Calculated properties

CsLiThTe3 in Cmcm, No. 63 | r2SCAN+rVV10 | cell volume per atom 37.2 A^3/atom
LiIn(IO3)4 in P-1, No. 2 | r2SCAN+rVV10 | cell volume per atom 14.8 A^3/atom
BaBiN3 in Pm-3m, No. 221 | DFT-PBEsol | cell volume per atom 16.5 A^3/atom
SbAs3Se6 in P21/m | r2SCAN+D3(BJ) | cell volume per atom 25.5 A^3/atom